compound	space group	method	remark	result
rock-salt AgF	-	optB88-vdW	-	cell volume V 122.6 Å³; number of atoms in the cell 8
Sr4Sc2C	I41/amd	r²SCAN	-	cell volume V 1028 Å³; number of atoms in the cell 28
Pb2Mg2TeSSe2	P-1	SevenNet-l3i5 (machine-learned potential)	-	cell volume V 418.5 Å³; number of formula units Z 2; volume per atom 26.16 Å³
Fe4Co8Si3Ge	P4/mmm	PET-OMat-S (machine-learned potential)	doubtful: it relaxed to a cell whose proportions differ from the given one's by over 8%	cell volume V (16 atoms) 179.0 Å³
GeSiO4	P21	RPBE	-	cell volume V 181.2 Å³; number of formula units Z 2
SiGe7	Cm	GFN1-xTB (tight binding)	-	cell volume V 384.3 Å³; number of formula units Z 2; volume per atom 24.02 Å³
In2Al3AsP4	R3m	GFN1-xTB (tight binding)	-	cell volume V (hexagonal axes) 699.2 Å³; number of atoms in the cell 30
HfAl3ScY2CaO12	Ibca	r²SCAN	-	cell volume V 1902 Å³; number of atoms in the cell 160; volume per atom 11.89 Å³
In3Sc4N7	I4mm	PET-OMat-S+D3(BJ) (machine-learned potential)	-	cell volume V (28 atoms) 332.9 Å³
VKTeO6	P-31c	r²SCAN	-	cell volume V 268.7 Å³; number of formula units Z 2
TiSe2	R-3m	r2SCAN+rVV10	-	cell volume V (hexagonal axes) 204.5 Å³; number of atoms in the cell 9
WO3	Pm-3m	PET-OMAD-S (machine-learned potential)	-	cell volume V 55.13 Å³; number of atoms in the cell 4
Cd3CaO4	Cmmm	optB88-vdW	-	cell volume V (Z = 2) 217.3 Å³
GaPd2Mn	Fm-3m	OFR2	-	cell volume V (16 atoms) 228.3 Å³
CdHg2Te2S	Cmc21	r2SCAN+rVV10	-	cell volume V 750.2 Å³; number of atoms in the cell 24; volume per atom 31.26 Å³
SnGeS2Se2	P21/m	r2SCAN+rVV10	-	cell volume V 276.5 Å³; number of atoms in the cell 12; volume per atom 23.04 Å³
SnP	I4mm	r²SCAN	-	cell volume V (Z = 2) 89.41 Å³
LiYTe2	R-3m	PET-OMAD-S (machine-learned potential)	-	cell volume V (hexagonal axes) 330.1 Å³; number of formula units Z 3
InTi4GeC2	P-6m2	GGA-PBEsol	-	cell volume V 110.7 Å³; number of formula units Z 1; volume per atom 13.84 Å³
KCd2InTe2Se2	Fmm2	MS1	-	cell volume V (32 atoms) 1116 Å³
1T-HfTe2	-	optB88-vdW	-	cell volume V (Z = 1) 92.85 Å³
Hf3Se4Te2	C2/m	r2SCAN+D3(BJ)	-	cell volume V 494.2 Å³; number of formula units Z 2
SrNi2Pb2	I4/mmm	HSE	-	cell volume V 232.7 Å³; number of formula units Z 2; volume per atom 23.27 Å³
InLi	R-3m	PBEsol+SOC	-	cell volume V (hexagonal axes, Z = 3) 124.3 Å³
NaTiS2	P-3m1	AM05	-	cell volume V (Z = 1) 71.17 Å³
ZnMg5S4Te2	P3m1	PET-MAD-S 1.6+D3(BJ) (machine-learned potential)	-	cell volume V 299.7 Å³; number of atoms in the cell 12
MgGeO3	R32	r²SCAN	-	cell volume V (hexagonal axes) 288.0 Å³; number of formula units Z 6
Sn4GeS3Te2	R3m	GGA-PBEsol	-	cell volume V (hexagonal axes) 766.6 Å³; number of atoms in the cell 30; volume per atom 25.55 Å³
trigonal Te	-	SCAN	-	cell volume V 101.0 Å³; number of atoms in the cell 3; volume per atom 33.66 Å³
SnZrS2	P63/mmc	r²SCAN	-	cell volume V (Z = 2) 192.2 Å³
RbKTl2Cl4	P2/m	HSE	-	cell volume V 276.6 Å³; number of formula units Z 1; volume per atom 34.58 Å³
Cu2Mg2Se2S	R-3m	HSEsol	-	cell volume V (hexagonal axes, Z = 3) 365.4 Å³